{"formula": "Cd3SeTe2", "sg": "C2, No. 5", "xc": "PET-OMAD-S (machine-learned potential)", "unit-cell volume [Å³]": 342.2, "number of formula units Z": 2}
{"formula": "Fe5Pt3", "sg": "Im-3m, No. 229", "xc": "PBE", "unit-cell volume [Å³]": 220.7, "number of atoms in the cell": 16}
{"formula": "Au2CdGeTe4", "sg": "Amm2, No. 38", "xc": "r2SCAN", "unit-cell volume [Å³]": 508.3, "number of atoms in the cell": 16}
{"formula": "WNbSi2", "sg": "R-3m, No. 166", "xc": "PBEsol", "unit-cell volume (hexagonal axes) [Å³]": 192.0, "number of formula units Z": 3}
{"formula": "KCuCoSe2", "sg": "I-4m2", "xc": "r2SCAN", "unit-cell volume (Z = 2) [Å³]": 219.6, "volume per atom [Å³]": 21.96}
{"formula": "ScGe2GaTe5", "sg": "P3m1, No. 156", "xc": "rVV10", "unit-cell volume (Z = 1) [Å³]": 265.5}
{"formula": "Ca2Cu2In", "sg": "Immm", "xc": "HSE06", "unit-cell volume [Å³]": 230.9, "number of atoms in the cell": 10}
{"formula": "Ba2Mg4InGe3", "sg": "P-4m2, No. 115", "xc": "r2SCAN", "unit-cell volume (Z = 1) [Å³]": 257.4}